r2SCAN gives monoclinic lead palladium oxide PbPd$_{3}$O$_{8}$ in Pm (temperature: 300) a r2SCAN BTE lattice thermal conductivity along c at 300 K of 9.61 W/(m·K).